{"formula": "YNbB4", "sg": "Pmmm", "xc": "r2SCAN meta-GGA", "cell volume (6 atoms) [Å³]": 62.76, "volume per atom [Å³]": 10.46}
{"formula": "ScIn5O4", "sg": "R-3m", "xc": "r2SCAN meta-GGA", "cell volume (hexagonal axes) [Å³]": 1055, "number of formula units Z": 6, "volume per atom [Å³]": 17.58}
{"formula": "CsCl-type CsI", "xc": "DFT-LDA", "cell volume (Z = 1) [Å³]": 85.23, "volume per atom [Å³]": 42.61}
{"formula": "Nb5P", "sg": "Cmmm", "xc": "DFT (PBEsol)", "cell volume (12 atoms) [Å³]": 196.9, "volume per atom [Å³]": 16.41}
{"formula": "Na2RbCsS2", "sg": "P4mm, no. 99", "xc": "SG4", "cell volume (6 atoms) [Å³]": 171.6}
{"formula": "Hg2CaSr2", "sg": "I4/mmm, no. 139", "xc": "DFT (PBEsol)", "cell volume (10 atoms) [Å³]": 323.2}
{"formula": "Ir2Pd3RuSi3", "sg": "Amm2, no. 38", "xc": "PET-OMat-S (machine-learned potential)", "cell volume (Z = 2) [Å³]": 258.4}
{"formula": "SnGeP2", "sg": "I-42d, no. 122", "xc": "DFT (PBEsol)", "cell volume [Å³]": 345.3, "number of formula units Z": 4}